DFT results

C4H6CuN3 [I-42d] / r2SCAN+rVV10 / ⟨V_Bader⟩(Cu) 17.2 Å^3 / ⟨V_Bader⟩(C) 8.0 Å^3 / ⟨V_Bader⟩(N) 12.5 Å^3 / ⟨V_Bader⟩(H) 5.9 Å^3
Na2AgSb [Cmcm] / r2SCAN+rVV10 / hole effective mass along a 0.39 mₑ / hole effective mass along [001] 0.45 mₑ / hole effective mass along b 1.3 mₑ
UBi2O6 [P-3m1], (0001) in-plane biaxial strain of +3% / PBEsol / static dielectric constant ε0 46
Li3SnSiO4(BO3) [P2_1/m] / r2SCAN + spin-orbit coupling / spin splitting of the valence band 0.00 meV / spin-splitting coefficient αVB 0.00 eV Å / energy separation of the spin-split conduction bands 0.00 meV / spin-splitting parameter α of the conduction band 0.00 eV Å
rock-salt InSe, (001) plane strained biaxially by +2.25%, remaining dimensions unchanged / PET-OMAD-S (machine-learned potential) / strain-induced change in total energy 8.778 meV atom⁻¹ / mean in-plane normal stress in the tension-positive convention 2.364 GPa
RbAu(N3)4 [C2/c] / r2SCAN / ΔHf 0.5 eV per atom
AlVO4 [P3_121] / r2SCAN / modulus of rigidity (G) 17 GPa / Young's modulus of elasticity 36 GPa
TiFeIr6 [P4/mmm] / r2SCAN / cell volume per atom 14 Å3/atom
BaO2 [Cmcm], [010] axis strained uniaxially by -1.2% / PBEsol / static dielectric constant ε0 8; vs expt.: unstrained BaO2 (I4/mmm): static permittivity = 10.7 (298 K, at 2 MHz)
Cs2KRh(CN)6 [P2_1/c] / r2SCAN / electric field gradient Vzz at Cs -3.28 ×10²¹ V/m² / (Vxx − Vyy)/Vzz at the Cs site 0.77 / Cs quadrupolar coupling magnitude 0.272 MHz / Cs NQR frequency ν_NQR (highest line) 0.055 MHz / electric field gradient Vzz at K -0.47 ×10²¹ V/m² / (Vxx − Vyy)/Vzz at the K site 0.97
Ti4Co3Cu [Pmmm] / vdW-DF2 (remark: doubtful: it includes the strain energy of another functional's geometry) / ΔHf -0.3 eV per atom
CoGeS [P2_1/c] / r2SCAN + spin-orbit coupling (remark: The undoped crystal's own electrons and holes change the coefficient by 10 μV/K or more up to 10¹⁸ per cm³ at 300 K, up to 10²⁰ at 600 K and up to 10²⁰ at 900 K, and the second set's often at heavier doping and lower temperature too. Those values hang on the gap, and on giving electrons and holes the same relaxation time. r2SCAN usually makes a gap too narrow. HSE06 gives these bands a gap of 0.39 eV) / Seebeck coefficient α without doping (third most conductive axis, T = 300 K) 66 uV/K / Seebeck coefficient α without doping (third most conductive axis, T = 600 K) 65 uV/K / Seebeck coefficient α without doping (third most conductive axis, T = 900 K) 117 uV/K
Ta5Al3B [P6_3/mcm] / r2SCAN / ΔHf -0.4 eV per atom
YAl3Se6 [C2/c] / r2SCAN+rVV10 / cell volume per atom 25 Å3/atom
Na2SrAg2As2 [R-3m] / r2SCAN / As quadrupolar coupling magnitude 52.4 MHz / As NQR frequency ν_NQR (highest line) 26.2 MHz
Lu2ZnO4 [C2/m] / r2SCAN shifted to the HSE06 gap / refractive index at 589 nm nearly parallel to a* 1.95 / b-axis refractive index at 589 nm 1.96 / refractive index n for 589 nm light polarised at 8° to the c axis 1.99